{"formula": "Ga2Al2N3P", "sg": "Cmm2", "xc": "MACE-MPA-0 (machine-learned potential)", "cell volume V (Z = 2) [Å³]": 210.8, "volume per atom [Å³]": 13.18}
{"formula": "tetragonal Sr2CuInO3S", "sg": "P4/nmm, tetragonal", "xc": "MACE-MPA-0 (machine-learned potential)", "cell volume V (16 atoms) [Å³]": 269.4}
{"formula": "tetragonal intermetallic Pd2CuSn", "sg": "P4/mmm, tetragonal", "xc": "r2SCAN", "cell volume V [Å³]": 61.41, "number of formula units Z": 1, "volume per atom [Å³]": 15.35}
{"formula": "orthorhombic titanium tungsten nitride TiW2N4", "sg": "Pnnm, orthorhombic", "xc": "r2SCAN", "cell volume V (14 atoms) [Å³]": 147.6}
{"formula": "rhombohedral Mg5ZnS3Se3", "sg": "R3, rhombohedral", "xc": "OFR2", "cell volume V (hexagonal axes) [Å³]": 840.7, "number of formula units Z": 3, "volume per atom [Å³]": 23.35}
{"formula": "orthorhombic C14H12Ag2N8S2", "sg": "Aea2, orthorhombic", "xc": "r2SCAN+rVV10", "cell volume V (152 atoms) [Å³]": 1716, "volume per atom [Å³]": 11.29}
{"formula": "hexagonal intermetallic Zr5AgIn3", "sg": "P63/mcm, hexagonal", "xc": "r2SCAN", "cell volume V [Å³]": 395.1, "number of formula units Z": 2}
{"formula": "NpSb", "sg": "Fm-3m", "xc": "r2SCAN+rVV10", "cell volume V (Z = 4) [Å³]": 251.4}
{"formula": "tetragonal indium aluminum antimonide In3AlSb4", "sg": "I-42m, tetragonal", "xc": "r2SCAN", "cell volume V [Å³]": 537.1, "number of formula units Z": 2}
{"formula": "cubic lithium zinc germanide Li2ZnGe", "sg": "F-43m, cubic", "xc": "r2SCAN", "cell volume V [Å³]": 226.6, "number of formula units Z": 4}
{"formula": "monoclinic C5H8N4O4", "sg": "Cc, monoclinic", "xc": "rVV10", "cell volume V [Å³]": 767.4, "number of atoms in the cell": 84}
{"formula": "monoclinic strontium copper aluminum silicide SrCuAl2Si", "sg": "C2, monoclinic", "xc": "HSE06", "cell volume V [Å³]": 195.6, "number of atoms in the cell": 10, "volume per atom [Å³]": 19.56}
{"formula": "MAX-phase Hf2AlC", "xc": "r2SCAN", "cell volume V (Z = 2) [Å³]": 132.3, "volume per atom [Å³]": 16.54}
{"formula": "hexagonal intermetallic Re47In", "sg": "P-62m, hexagonal", "xc": "r2SCAN", "cell volume V (Z = 1) [Å³]": 709.9}
{"formula": "Al4AsSb3", "sg": "I-42m", "xc": "PBEsol", "remark": "doubtful", "cell volume V [Å³]": 441.7, "number of atoms in the cell": 16}
{"formula": "orthorhombic ordered Cu3Al0.5Ga0.5", "sg": "Pmm2, orthorhombic", "xc": "PBE", "cell volume V [Å³]": 100.9, "number of atoms in the cell": 8}
{"formula": "cubic intermetallic PtMn", "sg": "Pm-3m, cubic", "xc": "LAK", "remark": "not the ground state", "cell volume V [Å³]": 31.41, "number of formula units Z": 1}
{"formula": "NbPt2", "sg": "Fmmm", "xc": "PET-OMat-S (machine-learned potential)", "cell volume V (Z = 4) [Å³]": 198.6}
{"formula": "triclinic MoOBrCl3", "sg": "P1, triclinic", "xc": "r2SCAN+rVV10", "cell volume V [Å³]": 284.1, "number of formula units Z": 2}
{"formula": "orthorhombic ordered In0.2Ga0.8Sb", "sg": "Imm2, orthorhombic", "xc": "PBEsol", "cell volume V (20 atoms) [Å³]": 593.6}
{"formula": "monoclinic CsRbGaInO4", "sg": "P2/m, monoclinic", "xc": "SevenNet-0 (machine-learned potential)", "cell volume V (8 atoms) [Å³]": 127.4}
{"formula": "PbNbO3", "sg": "I4/m", "xc": "SevenNet-l3i5 (machine-learned potential)", "remark": "doubtful: it relaxed to a cell whose proportions differ from the given one's by over 8%", "cell volume V (Z = 8) [Å³]": 730.6}
{"formula": "orthorhombic intermetallic VNi3", "sg": "Fmmm, orthorhombic", "xc": "HISS", "cell volume V (Z = 4) [Å³]": 169.3}
{"formula": "monoclinic FeTe2O5Br", "sg": "P21/c, monoclinic", "xc": "HSEsol", "cell volume V [Å³]": 1179, "number of atoms in the cell": 72, "volume per atom [Å³]": 16.38}